Simulation summary

HgMn11O16 (space group C2, #5)
functional: PBE+U
remark: another spin order may be lower
net magnetic moment: 5.01 μB per formula unit

Ca12Sb3B4O12As (space group P63/mmc, #194)
functional: r2SCAN
net magnetic moment: 0.00 μB per formula unit

CeS (space group Fm-3m)
functional: rev-vdW-DF2
remark: in its own antiferromagnetic order
net magnetic moment: 0.00 μB per formula unit

AuMn2Ge (space group P4/mmm, #123)
functional: r2SCAN+rVV10
remark: other calculations of this phase find no net moment
net magnetic moment: 8.20 μB per formula unit

monoclinic ScOF
functional: r2SCAN
net magnetic moment: 0.00 μB per formula unit

LuMoO4 (space group I41/amd)
functional: HSE06
remark: another spin order may be lower
net magnetic moment: 1.00 μB per formula unit

half-Heusler NiLuSb
functional: r2SCAN
net magnetic moment: 0.00 μB per formula unit

InNi5KN2 (space group P4/mmm, #123)
functional: r2SCAN
net magnetic moment: 0.00 μB per formula unit

MoBO3 (space group R-3c)
functional: r2SCAN+U
net magnetic moment: 0.00 μB per formula unit

cubic Co3O4
functional: PBEsol+U
remark: other calculations of this phase find no net moment
net magnetic moment: 7.28 μB per formula unit

SnCdSbP (space group Cc, #9)
functional: r2SCAN+rVV10
net magnetic moment: 0.00 μB per formula unit

BaSr2BiI3 (space group P3121)
functional: HSE06
net magnetic moment: 0.00 μB per formula unit

HfTaAu (space group P4/nmm)
functional: r2SCAN
net magnetic moment: 0.00 μB per formula unit

Fe7ZnN2 (space group I4/mmm, #139)
functional: r2SCAN
remark: doubtful: two programs disagree under PBEsol; another spin order may be lower
net magnetic moment: 18.27 μB per formula unit

FeMnMo4B4 (space group P4/m, #83)
functional: LDA
remark: another spin order may be lower
net magnetic moment: 3.36 μB per formula unit

LuSr2SbO6 (space group R-3, #148)
functional: r2SCAN
net magnetic moment: 0.00 μB per formula unit

InNi4U (space group F-43m, #216)
functional: PBEsol+SOC
net magnetic moment: 0.03 μB per formula unit

Co2MnNb (space group Imm2, #44)
functional: r2SCAN
net magnetic moment: 5.79 μB per formula unit

AgPS3 (space group C2/m)
functional: HSE06+D3
net magnetic moment: 0.00 μB per formula unit

ThYSb2 (space group R-3m, #166)
functional: r2SCAN
net magnetic moment: 0.00 μB per formula unit

Bi2AuNiMn2 (space group P-4m2, #115)
functional: r2SCAN
net magnetic moment: 9.07 μB per formula unit

SnAgF6 (space group P-1, #2)
functional: HSE06
remark: the magnetic order is undecided
net magnetic moment: 0.00 μB per formula unit

SnCuLiBr6 (space group R3, #146)
functional: HSEsol
net magnetic moment: 0.00 μB per formula unit

NiBa2O4 (space group I4/mmm, #139)
functional: r2SCAN
remark: the magnetic order is undecided
net magnetic moment: 0.74 μB per formula unit